Electrons in LaAsTe (Pnma) was studied in HSE06 + SOC, where its Seebeck coefficient at 300 K (doping 1e+18 per cm³) equals -351 μV/K, its Seebeck coefficient at 300 K (doping 1e+19 per cm³) equals -169 μV/K, its Seebeck coefficient at 300 K (doping 1e+20 per cm³) equals -67 μV/K and its Seebeck coefficient at 300 K (doping 1e+21 per cm³) equals -31 μV/K. The (211) surface of Ba2C3 (Pnnm) was studied in r2SCAN meta-GGA, where its surface energy equals 0.58 J/m2. Within r2SCAN meta-GGA, In$_{3}$AsSe$_{2}$S (Pmn2$_{1}$) is found to have a r2SCAN gap without the coupling of 0.53 eV. AlVMoO$_{7}$ (Pnma) was studied in r2SCAN + SOC, where its r2SCAN gap with the coupling equals 2.61 eV. Within r2SCAN+U, Mg$_{2}$VO$_{3}$ (P$\bar{3}$m1) is found to have a rms displacement along one axis at 0 K (Mg) of 0.047 Å, a rms displacement along one axis at 0 K (V) of 0.037 Å and a rms displacement along one axis at 0 K (O) of 0.051 Å. non-crystalline Si–B–C–N (11 at.% Si, 30 at.% B, 35 at.% C and 24 at.% N, 2.765 g/cc) was studied in r2SCAN+rVV10 (remark: a learned potential made the glass; this method failed its lab check; its conductivities tend to be low), where its Allen-Feldman thermal conductivity (100 K) equals 0.460 W/(m K), its Allen-Feldman thermal conductivity (150 K) equals 0.811 W/(m K), its Allen-Feldman thermal conductivity (200 K) equals 1.13 W/(m K), its Allen-Feldman thermal conductivity (250 K) equals 1.39 W/(m K), its Allen-Feldman thermal conductivity (400 K) equals 1.90 W/(m K) and its Allen-Feldman thermal conductivity (500 K) equals 2.09 W/(m K). Within HSE06 hybrid DFT, Bi on Zr's site in amorphous ZrSiO4 (mean over sites) (remark: this method failed its lab check; a learned potential made the glass) is found to have a transition level above valence band (+1/0) of 1.53 eV, a transition level below conduction band (+1/0) of 4.04 eV, a transition level above valence band (0/-1) of 1.30 eV, a transition level below conduction band (0/-1) of 4.27 eV, a transition level above valence band (-1/-2) of 5.03 eV and a transition level below conduction band (-1/-2) of 0.54 eV. Within r2SCAN meta-GGA, the Zn$_{12}$AuHf$_{11}$O$_{36}$(111) surface (P1) is found to have a surface energy of 1.29 J/m2.